{"formula": "Sr3ZnO4", "sg": "Amm2", "xc": "rigid-ion Morse (force field)", "cell volume V [Å³]": 322.7, "number of atoms in the cell": 16}